[HSE06 + spin-orbit coupling] WMgCa2N4 (Pmn21, #31), holes: Seebeck coefficient (1e+18 cm⁻³ doping, 600 K) = 732 μV K⁻¹, Seebeck coefficient (1e+19 cm⁻³ doping, 600 K) = 534 μV K⁻¹, Seebeck coefficient (1e+20 cm⁻³ doping, 600 K) = 338 μV K⁻¹, Seebeck coefficient (1e+21 cm⁻³ doping, 600 K) = 158 μV K⁻¹